| compound | symmetry | theory | remark | result |
|---|---|---|---|---|
| distrontium cuprate (Sr2CuO3) | Immm, #71 | PBEsol+DMFT | doubtful: the run may have ended in a false, metastable or unconverged electronic or spin state | coefficient of the T-linear term in the electronic heat capacity 2.730 mJ/(mol K²) |
| LaRhSn2 | Cmcm, #63 | r²SCAN | - | E_hull 26 meV/atom; atomisation energy per atom 4.79 eV/atom; total DOS at the Fermi energy 0.35 per eV per atom; bare Sommerfeld coefficient 3.24 mJ/(mol K²); density ρ 8.36 g/cm^3; ΔHf (incl. SOC) -0.817 eV/atom |
| NiPTe | P3m1, #156 | PBEsol+DMFT | - | coefficient of the T-linear term in the electronic heat capacity 2.979 mJ/(mol K²) |
| K2NaAs2 | C2/c, #15 | r²SCAN+rVV10 | - | E_hull 79 meV/atom; atomisation energy per atom 2.32 eV/atom; total DOS at the Fermi energy 0.38 per eV per atom; bare Sommerfeld coefficient 4.50 mJ/(mol K²); density ρ 2.72 g/cm^3 |
| MnSnTeO6 | P-31c | r²SCAN+U | - | vibrational entropy at 50 K 9.9 J/(mol K); vibrational entropy at 100 K 39.6 J/(mol K); vibrational entropy at 200 K 104.4 J/(mol K); vibrational entropy at 298 K 163.8 J/(mol K); vibrational entropy at 600 K 296.1 J/(mol K); vibrational entropy at 1000 K 404.1 J/(mol K) |
| Y3MgAg3In2 | Amm2, #38 | r²SCAN | - | E_hull 7 meV/atom; atomisation energy per atom 3.50 eV/atom; total DOS at the Fermi energy 0.63 per eV per atom; bare Sommerfeld coefficient 13.41 mJ/(mol K²); density ρ 6.69 g/cm^3 |
| BaMg2In2N4 | P4/m, #83 | PET-MAD, harmonic, at constant volume, on a structure that the potential relaxed and DFT didn't | - | MLIP harmonic CV(298 K) 181.8 J/(mol K) |
| YPd2Ge2 | P4/nmm, #129 | r²SCAN | - | E_hull 36 meV/atom; atomisation energy per atom 4.82 eV/atom; total DOS at the Fermi energy 0.48 per eV per atom; bare Sommerfeld coefficient 5.65 mJ/(mol K²); density ρ 8.11 g/cm^3 |
| Ag2CdSiTe3Se | Cm | r²SCAN+rVV10 | - | vibrational entropy at 50 K 80.8 J/(mol K); vibrational entropy at 100 K 166.4 J/(mol K); vibrational entropy at 200 K 281.6 J/(mol K); vibrational entropy at 298 K 356.0 J/(mol K); vibrational entropy at 600 K 491.2 J/(mol K); vibrational entropy at 1000 K 592.8 J/(mol K) |
| II-Ni4Nb2O9 | - | r²SCAN+U | - | constant-volume heat capacity at 50 K 30 J/(mol K); constant-volume heat capacity at 100 K 106 J/(mol K); constant-volume heat capacity at 200 K 226 J/(mol K); constant-volume heat capacity at 298 K 286 J/(mol K); constant-volume heat capacity at 600 K 346 J/(mol K); constant-volume heat capacity at 1000 K 364 J/(mol K) |
| HfCuSiAs | P4/nmm | r²SCAN | - | constant-volume heat capacity at 50 K 24.0 J/(mol K); constant-volume heat capacity at 100 K 57.6 J/(mol K); constant-volume heat capacity at 200 K 84.4 J/(mol K); constant-volume heat capacity at 298 K 92.4 J/(mol K); constant-volume heat capacity at 600 K 98.0 J/(mol K); constant-volume heat capacity at 1000 K 99.2 J/(mol K) |
| V4Au2CN | P-3m1, #164 | PBEsol+DMFT | - | coefficient of the T-linear term in the electronic heat capacity 13.400 mJ/(mol K²) |
| Au3In2 in which gallium replaces 2 of 8 indium atoms | - | r²SCAN | - | ΔV/V on formation from the elements 1.34 %; ΔfH -0.2045 eV/atom; energy above the convex hull of competing phases 0.0027 eV/atom |
| Fe4ZnGa3 | R-3m, #166 | PBEsol+DMFT | - | coefficient of the T-linear term in the electronic heat capacity 106.24 mJ/(mol K²) |
| Ni5Cu | P-6m2, #187 | PBEsol+DMFT | - | coefficient of the T-linear term in the electronic heat capacity 130.68 mJ/(mol K²) |
| Pt2InAl | P63/mmc, #194 | r²SCAN | - | E_hull 75 meV/atom; atomisation energy per atom 5.13 eV/atom; total DOS at the Fermi energy 0.26 per eV per atom; bare Sommerfeld coefficient 2.40 mJ/(mol K²); density ρ 12.87 g/cm^3; ΔHf (incl. SOC) -0.760 eV/atom |